First-principles data

| formula | space group | theory | result |
|---|---|---|---|
| Hf$_{4}$CdC$_{2}$As | P$\bar{6}$m2, no. 187 | r2SCAN | conventional cell volume 133.3 Å³; number of formula units Z 1 |
| CaTiN2 | P-6m2 | SevenNet-l3i5 (machine-learned potential) | conventional cell volume (Z = 1) 55.41 Å³; volume per atom 13.85 Å³ |
| V$_{6}$WO$_{12}$ | R$\bar{3}$, no. 148 | PBEsol | conventional cell volume (hexagonal axes, 57 atoms) 563.2 Å³; volume per atom 9.880 Å³ |
| ordered AlAs$_{0.5}$Sb$_{0.5}$ | P3m1, no. 156 | r2SCAN | conventional cell volume (4 atoms) 104.3 Å³ |
| ordered Ga$_{0.5}$Al$_{0.5}$P | P$\bar{4}$m2, no. 115 | PBE | conventional cell volume (4 atoms) 83.54 Å³ |
| ZrTiN$_{2}$ | P4/mmm, no. 123 | PBE | conventional cell volume 44.09 Å³; number of formula units Z 1 |
| hexagonal potassium antimonide | - | LDA | conventional cell volume (Z = 2) 316.4 Å³ |
| ZrIr2Zn | Fm-3m | r2SCAN | conventional cell volume 250.4 Å³; number of formula units Z 4 |